Ca2MnPd9 in P4/mmm
functional: r²SCAN+SOC
anisotropy energy E_ani: -0.12 meV per magnetic atom
spin part of the magnetisation: 0.31 T

Mn3Pt12Sn in P4/mmm, tetragonal
functional: r²SCAN+SOC
anisotropy energy E_ani: 0.35 meV per magnetic atom
magnetic hardness parameter √(K/(μ₀M_s²)): 1.40
theoretical maximum energy product: 89 kJ/m³
spin part of the magnetisation: 0.67 T